Simulation summary

the (010) NdTe2Se surface (Cmcm) (terminated by 2 Te, with Nd beneath) was studied in r2SCAN+rVV10, where its surface energy σ equals 0.2 J m-2.